Simulation summary

| Crystal | Symmetry | Functional | Result |
|---|---|---|---|
| KGaTe₃ | P1, triclinic | r²SCAN+rVV10 | hole effective mass m_h* at 6° from [001] 1.1 m_0; m_h* (6° from a*) 2.4 m_0; hole effective mass at 7° from the normal to the ac plane 11 m_0 |
| Rb₃OBr | Pnma, orthorhombic | r²SCAN+rVV10 | hole eff. mass (b direction) 3.7 m_0 |